Simulation summary

## trigonal AsInSeSn (P3m1)
rev-vdW-DF2 results
wavenumber of the lowest-lying optical phonon at the Brillouin zone centre (negative if imaginary): 38.47 1/cm

## cubic yttria, (Si_Y + H_i) complex
HSE06 hybrid DFT results
metastable transition level ε(+1/+2) measured from the VBM: 4.62 eV
metastable transition level ε(+1/+2) measured down from the CBM: 1.04 eV
metastable transition level ε(0/+1) measured from the VBM: 2.50 eV
metastable transition level ε(0/+1) measured down from the CBM: 3.16 eV
metastable transition level ε(-1/0) measured from the VBM: 5.23 eV
metastable transition level ε(-1/0) measured down from the CBM: 0.43 eV